DFT results

crystal, space group, theory, net moment [μB/atom]
cubic Co21B6Sb2, Fm-3m, DFT (r2SCAN), 0.86
orthorhombic Sr3Cl2F4, Amm2, r2SCAN+rVV10, 0.00